{"compound": "KAgBeBr4", "space_group": "#11", "method": "r2SCAN+rVV10", "conventional cell volume [Å³]": 377.2, "number of formula units Z": 2, "volume per atom [Å³]": 26.94}
{"compound": "PtAu5Cu6", "space_group": "#71", "method": "r2SCAN", "conventional cell volume [Å³]": 343.4, "number of formula units Z": 2}